Calculated properties

| formula | space group | case | theory | result |
|---|---|---|---|---|
| BrF2KO2 | Cmcm | - | r2SCAN meta-GGA | shortest Br–O distance 1.61 Å; shortest Br–F distance 1.99 Å; shortest K–F distance 2.61 Å |
| AgAu intermetallic | Pmma | - | r2SCAN meta-GGA | ⟨q_Bader⟩(Ag) 0.22 e; ⟨q_Bader⟩(Au) -0.22 e |
| silver manganese telluride AgMnTe3 | R-3 | - | r²SCAN+rVV10 | magnetic moment per atom 0.52 μB per atom |
| samarium manganese aluminum sulfide Sm3MnAlS7 | P6_3 | (10-10) facet, terminated by a half layer of Mn, with 2 S beneath | r2SCAN meta-GGA | outward shift δz of outer Mn atoms with respect to mid-slab -0.37 Å |